Simulation summary

Calculations on SiC (Pm) with PET-MAD-S 1.6 (machine-learned potential) yield a unit cell volume (Z = 4) of 83.77 Å³ and a volume per atom of 10.47 Å³. Calculations on Hg$_3$ZnSTeSe$_2$ (No. 38) with optB88-vdW yield a unit cell volume of 476.8 Å³, a number of atoms in the cell of 16 and a volume per atom of 29.80 Å³. With DFT-r2SCAN, we obtain for Mg$_3$HfCu$_8$ (No. 160) a unit cell volume (hexagonal axes, Z = 3) of 506.9 Å³ and a volume per atom of 14.08 Å³. With DFT-PBEsol, we obtain for TaMoCo$_5$Cu (No. 123) a unit cell volume of 92.12 Å³, a number of formula units Z of 1 and a volume per atom of 11.52 Å³. With DFT-r2SCAN, we obtain for PtAg$_3$Zn$_4$ (No. 123) a unit cell volume of 121.5 Å³ and a number of atoms in the cell of 8. With DFT-r2SCAN, we obtain for Bi$_2$MnFeO$_6$ (No. 1) a unit cell volume (20 atoms) of 248.2 Å³. With DFT-r2SCAN, we obtain for K$_2$OsTaO$_6$ (No. 225) a unit cell volume (40 atoms) of 489.6 Å³. Calculations on MoN (No. 216) with DFT (LDA) yield a unit cell volume (Z = 4) of 94.87 Å³. Calculations on LiTaMo$_3$S$_8$ (No. 194) with DFT-r2SCAN yield a unit cell volume of 479.2 Å³ and a number of formula units Z of 2. Calculations on Cu3Zn (P-6m2) with DFT-PBE yield a unit cell volume of 49.69 Å³, a number of formula units Z of 1 and a volume per atom of 12.42 Å³. With r²SCANh, we obtain for Pb$_2$ZnTeO$_6$ (No. 148) a unit cell volume (hexagonal axes) of 383.1 Å³, a number of atoms in the cell of 30 and a volume per atom of 12.77 Å³. Calculations on baddeleyite-type HfO$_2$ with DFT-r2SCAN yield a unit cell volume (12 atoms) of 138.4 Å³.